Within r²SCAN, a neutral missing Se atom in Cu₄RbSe₃ (space group No. 123) (Se-rich growth, Wyckoff site 1b at x = 0, y = 0, z = 0.5) is found to have an E_f of 1.59 eV.
Within GGA-PBEsol, a neutral Ga-on-Zn antisite in Ga₂ZnO₄ (space group No. 74) (28 atoms per supercell, pure elements as reference) is found to have an E_f of 0.16 eV.
Within MACE-MPA-0 (machine-learned potential), a neutral missing B atom (site 3 of 3) in RuUB₄ (space group No. 65) (24 atoms per supercell, pure elements as reference) is found to have an E_f of 1.26 eV.
A neutral missing Ag atom in Ag₂LiRbBr₄ (space group No. 23) (32 atoms per supercell, pure elements as reference) was studied in r2SCAN+D3(BJ) (remark: doubtful: it includes the strain energy of another functional's geometry), where its E_f equals 0.91 eV.
A neutral Mg interstitial in Mg₃Si₂ (space group No. 127) (40-atom cell, Si-rich growth conditions) was studied in GGA-PBEsol (remark: doubtful), where its E_f equals 1.61 eV.
A neutral missing Nb atom in Nb₁₀C₇ (space group No. 12) (8j site at (0.25, 0.1, 0.24), Nb-rich conditions) was studied in r²SCAN, where its E_f equals 3.95 eV.
A neutral missing Si atom (site 3 of 3) in Nb₃Ti₃Si₄ (space group No. 38) (30 atoms per supercell, pure elements as reference) was studied in r2SCAN+D3(BJ)-ATM, where its E_f equals 3.68 eV.
A neutral missing O atom in Cu₂YO₄ (space group No. 88) (under oxygen-rich conditions) was studied in r²SCAN, where its E_f equals 2.57 eV.